DFT results

Within r2SCAN+rVV10, Mg3CdTe4 (P-43m) (remark: without LO-TO splitting) is found to have a maximum zone-center phonon frequency (no LO-TO splitting) of 273 cm⁻¹. Within r2SCAN+U, MoGdSr₂O₆ (P2₁/c, no. 14) (remark: without LO-TO splitting) is found to have a maximum zone-center phonon frequency (no LO-TO splitting) of 769 cm⁻¹. Within SevenNet-l3i5 (machine-learned potential), Al₅AgNi₂ (P2, no. 3) (remark: without LO-TO splitting) is found to have a maximum zone-center phonon frequency (no LO-TO splitting) of 381 cm⁻¹. Within r2SCAN, SmKP₂S₆ (P2₁, no. 4) (remark: without LO-TO splitting) is found to have a maximum zone-center phonon frequency (no LO-TO splitting) of 662 cm⁻¹. Within N12, Cd4ZnSe5 (I-4m2) (remark: without LO-TO splitting) is found to have a maximum zone-center phonon frequency (no LO-TO splitting) of 208 cm⁻¹. Hg₃Te₂Cl₂ (I2₁3, no. 199) was studied in r2SCAN+rVV10 (remark: without LO-TO splitting), where its maximum zone-center phonon frequency (no LO-TO splitting) equals 185 cm⁻¹. Within rigid-ion Morse (force field), Ca2SiO4 (P21/m) (remark: doubtful; without LO-TO splitting) is found to have a maximum zone-center phonon frequency (no LO-TO splitting) of 918 cm⁻¹. Be₂Cd₆Se₅Te₃ (P3m1, no. 156) was studied in r2SCAN (remark: without LO-TO splitting), where its maximum zone-center phonon frequency (no LO-TO splitting) equals 529 cm⁻¹. V₃SnO₈ (Cm, no. 8) was studied in r2SCAN+U (remark: without LO-TO splitting), where its maximum zone-center phonon frequency (no LO-TO splitting) equals 907 cm⁻¹. Within PBEsol, Mg2Cd4ZnS7 (R3m) (remark: without LO-TO splitting) is found to have a maximum zone-center phonon frequency (no LO-TO splitting) of 390 cm⁻¹. RuNiF₆ (P312, no. 149) was studied in PET-OMat-S (machine-learned potential) (remark: without LO-TO splitting), where its maximum zone-center phonon frequency (no LO-TO splitting) equals 582 cm⁻¹. ThTeF₂ (Pmmn, no. 59) (uniaxial strain ∥ [001]: -1.6%) was studied in HSE06 (remark: without LO-TO splitting), where its maximum zone-center phonon frequency (no LO-TO splitting) equals 385 cm⁻¹. AlNaSe₂ (R3m, no. 160) was studied in PET-OMat-S (machine-learned potential) (remark: without LO-TO splitting), where its maximum zone-center phonon frequency (no LO-TO splitting) equals 368 cm⁻¹. Within PBEsol, ZnCo₂ZrHf (Imm2, no. 44) (uniaxial strain ∥ [010]: +0.75%) (remark: without LO-TO splitting) is found to have a maximum zone-center phonon frequency (no LO-TO splitting) of 263 cm⁻¹. La2Fe2Al2C (C2/m) was studied in HSE06 (remark: without LO-TO splitting), where its maximum zone-center phonon frequency (no LO-TO splitting) equals 800 cm⁻¹. Ca2HfZrO6 (P21/c) was studied in r2SCAN (remark: without LO-TO splitting), where its maximum zone-center phonon frequency (no LO-TO splitting) equals 782 cm⁻¹.